Simulation summary

SnNb3H (No. 40) by DFT (r2SCAN) => shear modulus μ 84 GPa, elastic modulus 218 GPa
SbAs3 (R3m) by r2SCAN+rVV10 => shear modulus μ 28.9 GPa, elastic modulus 71.2 GPa, Poisson's ratio σ 0.23, mass density 6.03 g/cm³, bulk modulus B 34.6 GPa, elastic anisotropy (universal index) 3.8
RhCo4Zr (No. 216) by DFT (r2SCAN) => shear modulus μ 76.3 GPa, elastic modulus 203 GPa, Poisson's ratio σ 0.33, mass density 9.21 g/cm³, bulk modulus B 203 GPa, elastic anisotropy (universal index) 0.00
FeZnF5 (No. 14) by r2SCAN+U => shear modulus μ 27.4 GPa, elastic modulus 61.5 GPa, Poisson's ratio σ 0.12, mass density 4.10 g/cm³, bulk modulus B 22.7 GPa, elastic anisotropy (universal index) 1.6
In6YCa (No. 123) by DFT (r2SCAN) => shear modulus μ 26.5 GPa, elastic modulus 67.7 GPa, Poisson's ratio σ 0.28, mass density 6.79 g/cm³, bulk modulus B 50.7 GPa, elastic anisotropy (universal index) 0.09
ZnAu3Mg2Sc2 (No. 115) by DFT (r2SCAN) => shear modulus μ 38.3 GPa, elastic modulus 102 GPa, Poisson's ratio σ 0.33, mass density 9.09 g/cm³, bulk modulus B 97.2 GPa, elastic anisotropy (universal index) 1.3
Ni4MoTi5 (No. 123) by DFT (r2SCAN) => shear modulus μ 47.7 GPa, elastic modulus 131 GPa, Poisson's ratio σ 0.37, mass density 6.82 g/cm³, bulk modulus B 167 GPa, elastic anisotropy (universal index) 0.08
Co (Im-3m) by DFT (r2SCAN) => shear modulus μ 104 GPa, elastic modulus 269 GPa [measured: Co (P63/mmc): shear modulus = 78 GPa, Young's modulus = 211 GPa (modulus in tension)]
SnFe5 (No. 164) by DFT (r2SCAN) => shear modulus μ 55 GPa, elastic modulus 147 GPa
Fe2PrSi2 (No. 139) by DFT (r2SCAN) => shear modulus μ 68.7 GPa, elastic modulus 172 GPa, Poisson's ratio σ 0.26, mass density 6.12 g/cm³, bulk modulus B 117 GPa, elastic anisotropy (universal index) 0.23
AuSr8As5 (No. 82) by r2SCAN+rVV10 => shear modulus μ 24.5 GPa, elastic modulus 60.9 GPa, Poisson's ratio σ 0.24, mass density 5.03 g/cm³, bulk modulus B 39.4 GPa, elastic anisotropy (universal index) 0.43
Pd4Au4Bi (I4/mmm) by DFT (r2SCAN) => shear modulus μ 27.9 GPa, elastic modulus 78.8 GPa, Poisson's ratio σ 0.41, mass density 15.3 g/cm³, bulk modulus B 149 GPa, elastic anisotropy (universal index) 1.1
CoScSi2 (No. 62) by DFT (r2SCAN) => shear modulus μ 103 GPa, elastic modulus 251 GPa, Poisson's ratio σ 0.22, mass density 4.81 g/cm³, bulk modulus B 149 GPa, elastic anisotropy (universal index) 0.17
Lu5Y5Ni4Pt4Au2Sn2Bi4Sb4 (I-4) by DFT (r2SCAN) => shear modulus μ 51 GPa
Hf2SiC (P63/mmc) by DFT (r2SCAN) => shear modulus μ 113 GPa, elastic modulus 279 GPa
CoGa4 (R-3m) by DFT (r2SCAN) => shear modulus μ 45 GPa, elastic modulus 112 GPa